DFT results

Within r2SCAN, D03 triiron aluminide is found to have a C_abs/V of a small sphere in water (400–700 nm) of 17 μm²/μm³ and a C_abs/V of a small sphere in water (700–1350 nm) of 6.6 μm²/μm³.
BaSr3Mg2P4 (space group Cm) was studied in r2SCAN, where its mean interatomic distance between barium and its 7 nearest neighbouring atoms equals 3.259 Å and its mean interatomic distance between strontium and its 7 nearest neighbouring atoms equals 3.253 Å.
Ge5P12Se5 (space group Pm) was studied in r2SCAN+rVV10, where its bulk modulus B equals 29 GPa.
Ca2Zn12Al5 (space group R-3m) was studied in r2SCAN, where its bulk modulus B equals 78 GPa.
A zinc monovacancy adjacent to an interstitial hydrogen atom (V_Zn–Hᵢ) in zinc-blende ZnS was studied in HSE06 (remark: the host may rearrange around v_Zn–H_i(+1)), where its E(+/−) - E_VBM equals 0.53 eV and its E_CBM - E(+/−) equals 2.84 eV.
Within r2SCAN shifted to the HSE06 gap, LaScMoO₆ (space group P312) is found to have an E_onset (direct absorption, α = 1/μm) of 4.14 eV, a calculated absorption onset relative to the band gap of 0.18 eV, an E_onset (direct absorption, α = 10/μm) of 4.38 eV, an α_dir(589 nm) of 0.00 per μm and a photovoltaic efficiency limit of a 0.5 μm film from direct optical transitions of 0.0 %.
RbBaRhF₆ (space group F-43m) was studied in r2SCAN, where its calculated direct gap Eg^dir equals 2.77 eV.
V₄Mn₃Fe (space group Pmmm) was studied in r2SCAN, where its mean local plus induced spin moment per Fe atom equals 2.43 Bohr magnetons.
Holes in LaAlTe2 (space group Pm) was studied in HSE06+SOC, where its (PF/τ)_max (300 K) equals 4.4 ×10¹⁰ W/(m K² s), its (PF/τ)_max (600 K) equals 18 ×10¹⁰ W/(m K² s) and its (PF/τ)_max (900 K) equals 37 ×10¹⁰ W/(m K² s).
LuCo (space group Cmcm) was studied in MS-PBEl, where its mean atomic volume equals 18.2 Å3/atom.
Within r2SCAN, silicon dioxide (space group Imma) is found to have an EFG tensor eigenvalue Vzz for Si of 0.75 ×10²¹ V/m² and an EFG asymmetry parameter η at the Si site of 0.00.
YPtAs (space group P6₃/mmc) was studied in r2SCAN, where its mean Y Bader volume equals 14.8 Å3, its mean Pt Bader volume equals 24.3 Å3 and its mean As Bader volume equals 21.5 Å3.
Rb2Mg2BiAs (space group P4mm) was studied in r2SCAN+rVV10, where its valence-band separation Ev1 − Ev2 equals 0.00 eV.
Within r2SCAN+SOC, TlMnRuO6 (space group P312) is found to have a μ_orb of O (spins ∥ [0 0.12 1]) of 0.003 Bohr magnetons.
Within r2SCAN, the (10-12) surface plane of calcium magnesium nitride (space group P-3m1) (top layer half a layer of Ca, then Mg) is found to have a bulk CBM minus lowest unoccupied surface-state energy of 1.54 eV and a mean tensile surface stress (τ11 + τ22)/2 of 0.8 N/m.
Er2Fe17C3 (space group R-3m) was studied in r2SCAN (remark: metallic, and in good metals electrons carry most of the heat), where its Pugh ratio (K/G) equals 1.89, its longitudinal elastic wave velocity (vl) equals 5.74 km/s, its shear wave velocity equals 3.20 km/s, its Debye velocity equals 3.56 km/s, its Debye temperature TD equals 458 K and its minimum phonon thermal conductivity equals 1.3 W/m-K.
Within r2SCAN, CaScSe₂ (space group P4/nmm) is found to have an average net Bader charge per Ca atom of 1.45 e, an average net Bader charge per Sc atom of 1.61 e and an average net Bader charge per Se atom of -1.53 e.
Within r2SCAN, Bi in place of Ge at the interface of NiGe(001) on Ge(001) (1.03×10¹⁴ per cm²) (remark: the Fermi level reaches a band edge; an idealized interface; this method failed its lab check) is found to have a barrier height for electrons (ΦB,n) of 0.37 eV and a barrier height for hole injection from the contact of -0.02 eV.
The (1 1 4) surface plane of Sr₂Cr₃As₂O₂ (space group I4/mmm) (top layer SrAs, then Cr₂O₂) was studied in r2SCAN, where its work function Φ equals 3.39 eV.
Within PBEsol, MoRu₂Ni (space group P4/mmm) is found to have a lowest zone-center optical phonon frequency (negative if imaginary) of 141.5 cm-1.
Within r2SCAN, YPt (space group Cmcm) is found to have an interband part of Im ε(ω) at a photon energy of 0.5 eV of 26, an interband part of Im ε(ω) at a photon energy of 0.75 eV of 32, an interband part of Im ε(ω) at a photon energy of 1 eV of 20, an interband part of Im ε(ω) at a photon energy of 1.25 eV of 19, an interband part of Im ε(ω) at a photon energy of 1.5 eV of 14 and an interband part of Im ε(ω) at a photon energy of 2 eV of 11.
Tl₂Ni(SO₄)₂·6H₂O (space group P2₁/c) was studied in r2SCAN+U, where its mh at 7° to [100] equals 5.5 m_e, its hole effective mass along b equals 8.8 m_e and its hole effective mass mh* at 7° from the (001) normal equals 14 m_e.
Within r2SCAN, the (1 1 0) surface plane of FeCo₃ (space group Pm-3m) is found to have a surface energy σ of 2.70 J/m^2.
Within r2SCAN+SOC, electrons in the conduction band of HfGeTe₄ (space group Cmc2₁) (remark: The undoped crystal's own electrons and holes change the coefficient by 10 μV/K or more up to 10¹⁸ per cm³ at 600 K and up to 10¹⁹ at 900 K, and the second set's often at heavier doping and lower temperature too. Those values hang on the gap, and on giving electrons and holes the same relaxation time. r2SCAN usually makes a gap too narrow. HSE06 gives these bands a gap of 0.64 eV) is found to have a (PF/τ)_max (300 K) of 8.2 ×10¹⁰ W/(m K² s), a (PF/τ)_max (600 K) of 20 ×10¹⁰ W/(m K² s) and a (PF/τ)_max (900 K) of 28 ×10¹⁰ W/(m K² s).